CsZn2GaSe4 [I222] by r²SCAN+D3(BJ)-ATM -> lowest optical phonon at the zone centre (negative if imaginary) -42.07 cm⁻¹, mean electronic relative permittivity 4.941, long-wavelength refractive index (mean over directions) 2.223
CaIn2Se4 [I422] by DFT-PBEsol -> lowest optical phonon at the zone centre (negative if imaginary) 33.97 cm⁻¹, mean electronic relative permittivity 8.183, long-wavelength refractive index (mean over directions) 2.861, birefringence (extraordinary less ordinary index) 0.473